Simulation summary

* Ge1 Si4 Sn1 [Imm2], external pressure of 0.5 GPa: HSE06 computed band gap 0.87 eV
* Cr1 O8 Rb1 Se2 [P-3]: r²SCAN hole effective mass in the ab plane 14 m0